Calculations on C₁₂H₂₂Br₂MgN₁₀O₆ in P1̄, No. 2 with r²SCAN+rVV10 yield an E_above_hull of 198 meV atom⁻¹, a cohesive energy E_c of 4.47 eV/atom and a mass density of 1.81 g/cm³.